{"formula": "Ca6Co(CN2)2N3", "sg": "P21212", "case": "at 600 K", "xc": "r²SCAN", "median vg of heat-carrying phonons along the κ_max direction [km s⁻¹]": 2.3}
{"formula": "BaMg₂(PO₄)₂", "sg": "No. 148", "case": "evaluated at temperature T = 300 K", "xc": "r²SCAN", "median vg of heat-carrying phonons along the κ_max direction [km s⁻¹]": 2.4, "median heat-carrier lifetime in the most thermally conductive direction [ps]": 2.3}
{"formula": "YScS3", "sg": "Pnma", "case": "at 600 K", "xc": "r²SCAN", "median heat-carrier speed in the least thermally conductive direction [km s⁻¹]": 1.6, "τ_median of heat carriers along the axis of smallest κ [ps]": 1.3}
{"formula": "CaAu₂(SO₄)₄", "sg": "No. 12", "case": "evaluated at temperature T = 300 K", "xc": "r²SCAN", "median heat-carrier speed in the least thermally conductive direction [km s⁻¹]": 1.4, "τ_median of heat carriers along the axis of smallest κ [ps]": 7.0}
{"formula": "Ca3Ga2P4", "sg": "Pnnm", "case": "at 300 K", "xc": "r²SCAN", "median vg of heat-carrying phonons along the κ_max direction [km s⁻¹]": 2.6, "median heat-carrier lifetime in the most thermally conductive direction [ps]": 9.2}
{"formula": "GeSeS", "sg": "Pmm2", "case": "at 600 K", "xc": "r²SCAN+rVV10", "median heat-carrier speed in the least thermally conductive direction [km s⁻¹]": 1.2, "τ_median of heat carriers along the axis of smallest κ [ps]": 16}
{"formula": "thallium(I) arsenate", "sg": "No. 173", "case": "evaluated at temperature T = 300 K", "xc": "r²SCAN", "median heat-carrier speed in the least thermally conductive direction [km s⁻¹]": 0.79, "τ_median of heat carriers along the axis of smallest κ [ps]": 14}
{"formula": "ScSbTe3", "sg": "Pnma", "case": "at 300 K", "xc": "r²SCAN+rVV10", "median heat-carrier speed in the least thermally conductive direction [km s⁻¹]": 1.0, "τ_median of heat carriers along the axis of smallest κ [ps]": 29}
{"formula": "SmSI", "sg": "No. 166", "case": "evaluated at temperature T = 600 K", "xc": "r²SCAN+rVV10", "median heat-carrier speed in the least thermally conductive direction [km s⁻¹]": 1.1, "τ_median of heat carriers along the axis of smallest κ [ps]": 33}
{"formula": "BaPt₂S₄", "sg": "No. 11", "case": "evaluated at temperature T = 300 K", "xc": "r²SCAN", "median vg of heat-carrying phonons along the κ_max direction [km s⁻¹]": 1.5, "median heat-carrier lifetime in the most thermally conductive direction [ps]": 9.5}
{"formula": "K2BaTa2O7", "sg": "I4/mmm", "case": "at 600 K", "xc": "r²SCAN", "median heat-carrier speed in the least thermally conductive direction [km s⁻¹]": 2.3, "τ_median of heat carriers along the axis of smallest κ [ps]": 68}
{"formula": "GaVO3", "sg": "Cmcm", "case": "at 300 K", "xc": "r²SCAN+U", "median heat-carrier speed in the least thermally conductive direction [km s⁻¹]": 3.2, "τ_median of heat carriers along the axis of smallest κ [ps]": 10}
{"formula": "MgGeTeO₆", "sg": "No. 163", "case": "evaluated at temperature T = 300 K", "xc": "r²SCAN", "median heat-carrier speed in the least thermally conductive direction [km s⁻¹]": 2.2, "τ_median of heat carriers along the axis of smallest κ [ps]": 14}
{"formula": "Pt2SnO6", "sg": "C2/m", "case": "at 300 K", "xc": "r²SCAN+rVV10", "median heat-carrier speed in the least thermally conductive direction [km s⁻¹]": 1.2, "τ_median of heat carriers along the axis of smallest κ [ps]": 54}
{"formula": "dolomite-type barium titanium borate", "sg": "No. 148", "case": "evaluated at temperature T = 300 K", "xc": "r²SCAN", "median heat-carrier speed in the least thermally conductive direction [km s⁻¹]": 1.4, "τ_median of heat carriers along the axis of smallest κ [ps]": 1.6}
{"formula": "PtP2S6", "sg": "C2", "case": "at 300 K", "xc": "r²SCAN+rVV10", "median vg of heat-carrying phonons along the κ_max direction [km s⁻¹]": 2.9, "median heat-carrier lifetime in the most thermally conductive direction [ps]": 41}